DFT results

Crystal; Space group; System; Method; Result
monoclinic La2NiMnO6; -; -; r²SCAN; cell volume per atom 11.6 A^3/atom
SiBr2Cl4; P1, No. 1; no spin; r2SCAN+rVV10; "calculated density 2.59 g/cm3; crystal binding energy relative to isolated atoms 2.90 eV per atom"